First-principles data

When chalcopyrite BeSiAs2 (I-42d, #122) is calculated with r²SCAN+D4, the ΔH_f is -0.30 eV/atom.